O12RhY6 (space group R-3) | r²SCAN | energy above hull (E_hull): 30 meV per atom | cohesive energy per atom: 6.57 eV atom⁻¹ | density: 5.39 g/cm^3
BiKO8Te2 (space group C2/c) | r²SCAN | energy above hull (E_hull): 0.0 meV per atom | cohesive energy per atom: 3.83 eV atom⁻¹ | density: 6.24 g/cm^3 | SOC-corrected formation energy: -1.240 eV atom⁻¹
C10H6N2O4S (space group P-1) | r2SCAN+rVV10 | energy above hull (E_hull): 351 meV per atom | cohesive energy per atom: 5.20 eV atom⁻¹ | density: 1.75 g/cm^3
C6H7NO2 (space group P-1) | r2SCAN+rVV10 | energy above hull (E_hull): 205 meV per atom | cohesive energy per atom: 4.86 eV atom⁻¹ | density: 1.52 g/cm^3
Ag3LiMn2O6 (space group C2/m) | r2SCAN+U | energy above hull (E_hull): 0.0 meV per atom | density: 6.53 g/cm^3
K3Pa2Se6Tl (space group C2/m) | r2SCAN+rVV10 | energy above hull (E_hull): 35 meV per atom | cohesive energy per atom: 4.40 eV atom⁻¹ | density: 5.58 g/cm^3 | SOC-corrected formation energy: -1.468 eV atom⁻¹
Cs2Se4W (space group Pnma) | r2SCAN+rVV10 | energy above hull (E_hull): 0.0 meV per atom | cohesive energy per atom: 4.01 eV atom⁻¹ | density: 5.03 g/cm^3 | SOC-corrected formation energy: -1.034 eV atom⁻¹
C18H26CuN4O4 (space group P-1) | r2SCAN+rVV10 | energy above hull (E_hull): 159 meV per atom | cohesive energy per atom: 4.65 eV atom⁻¹ | density: 1.55 g/cm^3
SiSnTe3 (space group C2/m) | r2SCAN+rVV10 | energy above hull (E_hull): 92 meV per atom | cohesive energy per atom: 3.26 eV atom⁻¹ | density: 5.20 g/cm^3 | SOC-corrected formation energy: -0.091 eV atom⁻¹
Br7GaZr (space group Pc) | r2SCAN+rVV10 | energy above hull (E_hull): 29 meV per atom | cohesive energy per atom: 3.41 eV atom⁻¹ | density: 3.73 g/cm^3
Ag2LiPaS4 (space group P2/m) | r²SCAN | energy above hull (E_hull): 22 meV per atom | cohesive energy per atom: 4.30 eV atom⁻¹ | density: 5.98 g/cm^3 | SOC-corrected formation energy: -1.116 eV atom⁻¹
BaMg2O3 (space group Immm) | r²SCAN | energy above hull (E_hull): 46 meV per atom | cohesive energy per atom: 5.19 eV atom⁻¹ | density: 4.90 g/cm^3